Calculated properties

r2SCAN run on Na2ScPSe2S2 (space group P2/m) finished: electron band mass = 0.28 m0
r2SCAN run on interface between Li and AlSb(110) finished: energy per unit interface area = -2.23 J m-2
GAM run on Ga2BN3 (space group Imm2), P = 7.5 GPa finished: mean atomic volume = 9.4 Å³/atom
SCAN run on LiScC (space group F-43m), uniaxially strained by +1% along [111] finished: strain energy Es = 0.405 meV atom⁻¹, uniaxial tensile stress (negative in compression) = 1.306 GPa